DFT results

Calculations on BaBiSnZn in I4/mmm, No. 139 with r2SCAN+rVV10 yield a unit-cell volume (16 atoms) of 498.4 Å³.

With SevenNet-0 (machine-learned potential), we obtain for Hf<sub>3</sub>N<sub>6</sub>Ta<sub>2</sub>W in P-6, No. 174 a unit-cell volume of 143.2 Å³, a number of formula units Z of 1 and a volume per atom of 11.94 Å³.